Simulation summary

Within LAK, AgTlInAlF6 (F-43m) (remark: doubtful: the cell and its end members may not have kept one structure) is found to have an alloy formation enthalpy from the Fm-3m parent compounds AgTl2AlF6 and AgIn2AlF6 of -0.275 meV/atom.